First-principles data

[G0W0@HSE06] CsTiO2 (I-42d), start: HSE06: bandgap from single-shot GW on top of HSE06 = 2.49 eV, minimum direct quasiparticle gap within a single spin channel (G_0W_0, HSE06 starting point) = 2.81 eV, splitting between majority- and minority-spin conduction band edges in HSE06-based G0W0 = 0.00 eV, exchange splitting of the valence band maximum from G0W0 on top of HSE06 = 0.00 eV